Calculated properties

With r²SCAN, we obtain for hexagonal Ca$_{6}$Sn$_{2}$Ge in P-62m a dE_g/dP of -23.1 meV/GPa, a calculated volumetric deformation potential of the energy gap of 0.87 eV, a calculated logarithmic volume derivative of the minimum direct bandgap of 1.40 eV and a bulk modulus B of 37.7 GPa.

With r2SCAN with HSE06 band edges, we obtain for O vacancy in Pb4Zr3TiO12 in P1 (site 1a at 0.5 0.91 0.01) (remark: further charges may be stable) a zero-phonon line (ZPL) for hole capture at q = 0 of 2.78 eV, a structural relaxation energy after a defect of charge 0 captures a hole of 0.81 eV, an average vibrational quantum for hole capture by a center of charge 0 of 42 meV, a classical barrier ΔE$_{b}$ for non-radiative hole capture in the 0 charge state of 1.19 eV, a photoluminescence peak energy for radiative recombination of a valence-band hole with the defect in charge state 0 of 1.97 eV and a PL FWHM (300 K, hole capture, initial charge 0) of 0.53 eV.